[r2SCAN + spin-orbit coupling] NiCoSc (Imma, No. 74): bound on the energy product = 19 kJ/m³, spin magnetisation = 0.31 T
[r2SCAN + spin-orbit coupling] Pd14PtAl (Amm2): bound on the energy product = 9 kJ/m³, spin magnetisation = 0.21 T
[r2SCAN + spin-orbit coupling] Ga6Fe6Zr (Immm, No. 71): bound on the energy product = 159 kJ/m³, spin magnetisation = 0.90 T
[r2SCAN + spin-orbit coupling] Pt5Ni (C2/m, No. 12): bound on the energy product = 22 kJ/m³, spin magnetisation = 0.33 T